First-principles data

DFT-r2SCAN run on MgRh2SnO6 [R3] finished: Mg RMS displacement per axis at 298 K = 0.069 Å, Rh RMS displacement per axis at 298 K = 0.051 Å, Sn RMS displacement per axis at 298 K = 0.056 Å, O RMS displacement per axis at 298 K = 0.066 Å
DFT-r2SCAN run on Tb2SiO4Se [Pbcm] finished: Tb RMS displacement per axis at 298 K = 0.073 Å, Si RMS displacement per axis at 298 K = 0.060 Å, O RMS displacement per axis at 298 K = 0.075 Å, Se RMS displacement per axis at 298 K = 0.087 Å
DFT-r2SCAN run on Ga4Al2O9 [P-3c1] finished: Ga RMS displacement per axis at 298 K = 0.057 Å, Al RMS displacement per axis at 298 K = 0.057 Å, O RMS displacement per axis at 298 K = 0.062 Å
DFT-r2SCAN run on Sc3GaO6 [Cmc21] finished: Sc RMS displacement per axis at 298 K = 0.066 Å, Ga RMS displacement per axis at 298 K = 0.067 Å, O RMS displacement per axis at 298 K = 0.074 Å